Computed values

[r2SCAN + SOC] chalcostibite-type copper antimony diselenide, mobile electrons (remark: The undoped crystal's own electrons and holes change the coefficient by 10 μV/K or more up to 10¹⁸ per cm³ at 600 K and up to 10¹⁹ at 900 K, and the second set's often at heavier doping and lower temperature too. Those values hang on the gap, and on giving electrons and holes the same relaxation time. r2SCAN usually makes a gap too narrow): highest power factor over relaxation time (300 K) = 29 ×10¹⁰ W/(m K² s), highest power factor over relaxation time (600 K) = 65 ×10¹⁰ W/(m K² s), highest power factor over relaxation time (900 K) = 89 ×10¹⁰ W/(m K² s)
[DFT (r2SCAN)] AgAu4Ga2 (C2/m, #12): unscreened plasma energy of free electrons = 5.84 eV, least unscreened plasma energy over polarisations = 5.12 eV, plasmonic quality −ε1/ε2 at 633 nm = 0.62, sunlight absorbed by an opaque piece = 29 %, daylight through a 10 nm film = 20 %, width of hyperbolic range = 0.00 eV
[DFT (r2SCAN)] Sr2AuSb(111) slab (Fm-3m, #225) (remark: may be polar): surface energy = 0.60 J/m²
[DFT (r2SCAN)] LaSnN (P4/nmm, #129): density = 5.811 g/cm³, mean distance to the nearest neighbour = 2.619 Å, lattice constant a = 4.192 Å, lattice constant c = 8.832 Å, mean distance from the N site to its 4 nearest neighbours = 2.371 Å
[hybrid DFT (HSE06)] V4AlSn (I422): bulk modulus = 133 GPa
[DFT (r2SCAN)] discandium carbide (Sc2C) (P-3m1, #164): bulk modulus = 82 GPa
[DFT (r2SCAN)] Ga2Se2S (Cc, #9): electrons per atom (filled shells, Ga 4s) = 1.0, band centre from the valence band top (filled shells, Ga 4s) = -7.18 eV, electrons per atom (filled shells, Ga 4p) = 1.7, electrons per atom (filled shells, Se 4p) = 4.4, band centre from the valence band top (filled shells, Se 4p) = -2.66 eV, electrons per atom (filled shells, S 3p) = 4.6
[SOGGA] Au2AgZn (P4/mmm, #123): formation energy = -0.15 eV per atom
[DFT (r2SCAN)] Ca3Pd2Zn2P4 (P-3m1, #164): electrons per atom (filled shells, Pd 4d) = 9.4, band centre from the Fermi level (filled shells, Pd 4d) = -3.31 eV, electrons per atom (filled shells, Zn 3d) = 10, band centre from the Fermi level (filled shells, Zn 3d) = -7.20 eV, electrons per atom (filled shells, P 3p) = 4.5, band centre from the Fermi level (filled shells, P 3p) = -2.79 eV
[DFT (r2SCAN)] NbMoSn2 (C2/m, #12): density = 8.54 g/cm³, energy above competing phases = 76 meV/atom, cohesive energy = 4.66 eV/atom, states at Fermi level = 0.41 per eV per atom
[r2SCAN+rVV10] ordered Ba0.5Sr0.5Te2 (P4/nbm, #125): calculated band gap = 0.63 eV
[r2SCAN+D3(BJ)] BaAlInO4 (P63) (remark: doubtful: it includes the strain energy of another functional's geometry): energy of mixing from BaAl2O4 and BaIn2O4 in the P6322 structure = -1.802 meV/atom
[DFT (r2SCAN)] RbScF4 (Cmcm): energy above hull = 8 meV/atom, cohesive energy = 5.27 eV/atom, density = 3.22 g/cm³
[DFT (r2SCAN)] Pu2Si3 (Cmcm, #63): density = 9.39 g/cm³, energy above competing phases = -1 meV/atom, cohesive energy = 4.74 eV/atom, states at Fermi level = 0.48 per eV per atom [experimental value: Pu2Si3 (pseudo-AlB2 type, P6/mmm): density 8.77 g/cm³ (silicon vacancies on AlB2-type lattice, X-ray density)]
[DFT (r2SCAN)] Ca4InSi (C2/c, #15): unscreened plasma energy of free electrons = 2.29 eV, least unscreened plasma energy over polarisations = 0.52 eV, lowest plasmon = 10.93 eV, plasmonic quality −ε1/ε2 at 633 nm = 0.52, sunlight absorbed by an opaque piece = 44 %, daylight through a 10 nm film = 41 %
[HSE06 + SOC] ilmenite-type CuVO3 (R-3, #148): undoped Seebeck coefficient (900 K) = -248 μV/K